DFT results

BeZn3Te3S (Cm) | BLYP (remark: doubtful: it includes the strain energy of another functional's geometry) | energy of mixing from BeZn3Te4 and BeZn3S4 in the I-42m structure 35.59 meV/atom